compound, symmetry, method, DOS at the Fermi level [per eV per atom]
La3ScY2, Cmmm, r²SCAN, 1.30
Hf2GaGe3, Amm2, r²SCAN, 0.23
SnSr2Zn2, C2/m, r²SCAN, 0.32
Ti4Co3, R-3, r²SCAN, 0.72
SrPt4Sb6, C2/c, r²SCAN, 0.009
FeNb4Ta5, P4/mmm, r²SCAN, 1.15
Nb5S4, I4/m, r²SCAN, 0.53
C3Mn2Sc4Zn3, C2/c, r²SCAN, 0.27
CuMg14FeO16, P4/mmm, r2SCAN+U, 0.085
MgPd6Ti, P4/mmm, r²SCAN, 0.77